| Compound | Space group | Method | Sliding barrier ΔE_slide [meV Å⁻²] | Barrier height for layer gliding (at the higher-barrier gap where there are two) [meV Å⁻²] |
|---|---|---|---|---|
| Ti₂CBr₂ | R3̄m | r2SCAN+rVV10 | 1.37 | 1.37 |
| GdBiSe₃ | R3m | r2SCAN+rVV10 | 2.07 | 2.07 |